Conduction electrons in monoclinic Ca₃B₂S₆ (space group #15) was studied in r2SCAN+SOC, where its Seebeck coefficient S at T = 900 K and doping concentration 1e+18 cm⁻³ equals -756 μV K⁻¹, its Seebeck coefficient S at T = 900 K and doping concentration 1e+19 cm⁻³ equals -558 μV K⁻¹, its Seebeck coefficient S at T = 900 K and doping concentration 1e+20 cm⁻³ equals -360 μV K⁻¹ and its Seebeck coefficient S at T = 900 K and doping concentration 1e+21 cm⁻³ equals -165 μV K⁻¹.
Within r2SCAN+rVV10, monoclinic Tl₂SrPuS₄ (space group #10) is found to have a ΔE to next VB (same spin) of 0.56 eV.
trigonal Cs₂PtAs₂S₆ (space group #147) was studied in DFT (r2SCAN), where its non-SOC r2SCAN band gap equals 0.92 eV.
Within DFT (r2SCAN), orthorhombic ScGe (scandium monogermanide) (space group #71) is found to have a bare intraband plasma frequency ħω_p of 3.10 eV, a lowest principal unscreened plasma frequency of 2.18 eV, a ħω of the lowest plasmon of 16.05 eV, a solar absorptivity of the opaque material of 47 %, a daylight transmission at 10 nm thickness of 26 % and a width of the hyperbolic region of 0.00 eV.
Within r2SCAN+U, trigonal BaSrFe₄O₈ (space group #162) is found to have a minimum Fe–O interatomic distance of 1.85 Å, a minimum Sr–O interatomic distance of 2.51 Å and a minimum Ba–O interatomic distance of 2.99 Å.
rhombohedral Hf₃Ru₄Al (space group #166) was studied in rMS-RPBEl, where its electronic density of states near the Fermi level (within about 0.4 eV) equals 0.392 states/eV per atom.
A neutral Al antisite on the Y site (AlY) in rhombohedral YNi₄GaAl₂ (space group #166) (calculated in a cell of 32 atoms) was studied in DFT (r2SCAN), where its average outward breathing displacement of the defect's nearest neighbours equals -0.028 Å and its largest host-atom relaxation distance equals 0.104 Å.
Within DFT (r2SCAN), a-ZrO₂ with a largely disordered Al₃Be metal gate, with 7 interfacial O atoms per nm² (remark: a learned potential made the glass) is found to have a vacuum work function of the electrode cleaved from the insulator of 4.294 eV.